Computed values

r2SCAN predicts that SnHgK2Se4 (space group I-42m) (under 2 GPa) has a lowest optical phonon at the zone centre (negative if imaginary) of 36.79 cm⁻¹, a mean electronic relative permittivity of 6.148, a long-wavelength refractive index (mean over directions) of 2.480 and a birefringence (extraordinary less ordinary index) of 0.485.
MACE-MPA-0 (machine-learned potential) gives Ag2La4O (space group I4/mmm) a formation energy of -0.94 eV per atom.
r²SCAN with HSE06 band edges predicts that a F substitutional on O in Bi2O6S (space group C2/c) (at (0.25, 0.47, 0.62), Wyckoff 8f) has a unpaired electrons (charge +1) of 0.00, a unpaired electrons (charge 0) of 1 and a unpaired electrons (charge -1) of 0.00.
r²SCAN+rVV10 predicts that GaSF (space group Pnnm) has a volume of 17.2 Å³ per atom.
r²SCAN+rVV10 shifted to the HSE06 gap predicts that K3Os(SO2)(CN)4·H2O (space group P-1) has a refractive index at 589 nm (at 15° from b) of 1.81, a refractive index at 589 nm (at 19° from c) of 1.87 and a refractive index at 589 nm (at 44° from a) of 1.93.
PBEsol+D3 predicts that CaCu2GeTe4 (space group I-42m) ((100) plane strained biaxially by -2.4%) has an energy relative to the unstrained cell of 2.893 meV/atom and a mean in-plane stress, positive in tension of -0.654 GPa.
r2SCAN predicts that Pt3Cr (space group I4/mmm) (collinear AFM, moments changing sign from one (100) plane to the next) has a density of states within about 0.4 eV of the Fermi level of 1.003 states/eV per atom and a largest spin moment on one atom of 3.158 μB. In the lab, Pt3Cr (Pm-3m) shows an ordered moment of 2.22 μB (for Cr, 300 K, ordered alloy).
r²SCAN+rVV10 predicts that Hf2ScTe4 (space group C2/m) has a quadrupole coupling size (Hf) of 761 MHz and a highest NQR line (Hf) of 161 MHz.
r²SCAN+U predicts that KPuV2O8 (space group C2/m) has an energy above hull of 51 meV/atom and a density of 4.07 g/cm³.
r²SCAN + SOC gives C6H5Cu2N5 (space group P21/c) a r2SCAN gap with the coupling of 1.79 eV.
r²SCAN+rVV10 predicts that U2Tl2Se5 (space group Cmce) has a field gradient Vzz (Tl) of -8.26 ×10²¹ V/m² and a field gradient's asymmetry (Tl) of 0.66.
r2SCAN predicts that AlSbO4 (space group Cmmm) has a rms displacement at 298 K (Al, a) of 0.058 Å, a rms displacement at 298 K (Al, b) of 0.059 Å, a rms displacement at 298 K (Al, c) of 0.055 Å, a rms displacement at 298 K (Sb, a) of 0.046 Å, a rms displacement at 298 K (Sb, b) of 0.055 Å and a rms displacement at 298 K (Sb, c) of 0.041 Å.